{"compound": "Zn6CuCa2", "space_group": "P-3m1", "method": "DFT-r2SCAN", "absorption of a small sphere in water (400 to 700 nm) [μm²/μm³]": 18, "absorption of a small sphere in water (700 to 1350 nm) [μm²/μm³]": 2.4}